1. AgAsO<sub>2</sub> (No. 5): DD-RSH-CAM with spin-orbit coupling computed DD-RSH-CAM minimum direct gap minus fundamental gap 0.24 eV
2. Zn<sub>3</sub>InGaO<sub>6</sub> (No. 160): DD-RSH-CAM with spin-orbit coupling computed DD-RSH-CAM minimum direct gap minus fundamental gap 0.00 eV
3. PbSiF6 (C2/c): DD-RSH-CAM with spin-orbit coupling computed DD-RSH-CAM minimum direct gap minus fundamental gap 0.00 eV
4. InSe<sub>2</sub> (No. 12): DD-RSH-CAM with spin-orbit coupling computed DD-RSH-CAM minimum direct gap minus fundamental gap 0.31 eV
5. K2SiAs2 (Ibam): DD-RSH-CAM with spin-orbit coupling computed DD-RSH-CAM minimum direct gap minus fundamental gap 0.41 eV
6. CdSc<sub>2</sub>O<sub>4</sub> (No. 62): DD-RSH-CAM with spin-orbit coupling computed DD-RSH-CAM minimum direct gap minus fundamental gap 0.15 eV